Computed values

TaNi2Al5(100) slab (space group I4/mmm, #139), 9.8 Å thick film by SG4 => average DOS within approximately ±0.2 eV of the Fermi level 0.363 states/eV per atom